DFT results

MoAl2 [#123] by EAM (force field) => unit cell volume (Z = 1) 65.92 Å³
U4ReOsAl6 [#164] by r²SCAN (remark: doubtful) => unit cell volume 226.0 Å³, number of formula units Z 1
ZnAl2SnAs4 [#121] by r²SCAN => unit cell volume (16 atoms) 384.5 Å³
Sc2TiO5 [#36] by r²SCAN => unit cell volume (Z = 4) 398.7 Å³, volume per atom 12.46 Å³
GaAl2PSb2 [#44] by r2SCAN+SOC => unit cell volume 312.4 Å³, number of formula units Z 2
Mn3BiI3 [Pm] by PET-OMat-S (machine-learned potential) (remark: not the ground state) => unit cell volume 273.7 Å³, number of atoms in the cell 7
Na2Zn2Se3 [#15] by r2SCAN+rVV10 => unit cell volume 1278 Å³, number of atoms in the cell 56
MgNiVO(PO4)2 [#62] by r2SCAN+U => unit cell volume 633.4 Å³, number of atoms in the cell 56
NbN [#225] by PBEsol => unit cell volume (Z = 4) 83.88 Å³
K2Li4BiSb [Pmm2] by BLYP => unit cell volume 243.0 Å³, number of formula units Z 1
FePI [Pmn21] by r²SCAN => unit cell volume (6 atoms) 109.4 Å³
Ca2TiSnO6 [#123] by PET-OMat-S (machine-learned potential) => unit cell volume 126.3 Å³, number of atoms in the cell 10, volume per atom 12.63 Å³
KLi2AuO2 [I4mm] by MACE-MPA-0 (machine-learned potential) => unit cell volume 177.6 Å³, number of formula units Z 2, volume per atom 14.80 Å³
CaPbZr2O6 [P4/mmm] by PBEsol => unit cell volume 139.9 Å³, number of atoms in the cell 10
In2Ga2P3As [R3m] by MS0 => unit cell volume (hexagonal axes) 571.8 Å³, number of atoms in the cell 24
Hg3S2Se [#156] by Stillinger-Weber (force field) => unit cell volume (Z = 2) 312.9 Å³
C3Si5 [#25] by PBEsol => unit cell volume 102.3 Å³, number of formula units Z 1
ScPdAg [#42] by r²SCAN => unit cell volume 211.9 Å³, number of formula units Z 4, volume per atom 17.65 Å³
LiZrCu4 [#216] by PBEsol => unit cell volume 325.1 Å³, number of formula units Z 4
cubic TiH2 by MS2 => unit cell volume (12 atoms) 85.08 Å³, volume per atom 7.090 Å³
GaPO4 [Imma] by PBE => unit cell volume (Z = 4) 240.7 Å³, volume per atom 10.03 Å³
HgZnSSe [#156] by MACE-MPA-0 (machine-learned potential) => unit cell volume 101.4 Å³, number of formula units Z 1
W2Fe3Si [#194] by r²SCAN => unit cell volume 151.7 Å³, number of atoms in the cell 12, volume per atom 12.64 Å³
VNbCo6 [#123] by LDA => unit cell volume (8 atoms) 85.48 Å³
ThTcAl [#74] by r2SCAN+rVV10 => unit cell volume (Z = 4) 236.4 Å³, volume per atom 19.70 Å³
MgZrIrCu [#216] by WC => unit cell volume 257.5 Å³, number of formula units Z 4, volume per atom 16.09 Å³
RhPt2Cu [#123] by r²SCAN => unit cell volume 56.16 Å³, number of atoms in the cell 4
TaVSe5 [#65] by PBEsol => unit cell volume (Z = 4) 1015 Å³
HgAlSbSe [#160] by PBEsol => unit cell volume (hexagonal axes) 347.7 Å³, number of formula units Z 3, volume per atom 28.97 Å³
MgYHgTl [#44] by r²SCAN => unit cell volume (Z = 2) 191.4 Å³
CsCl-type CoSi [#221] by PBEsol => unit cell volume (Z = 1) 20.86 Å³, volume per atom 10.43 Å³
ZrPtSn [F-43m] by r²SCAN => unit cell volume 259.3 Å³, number of formula units Z 4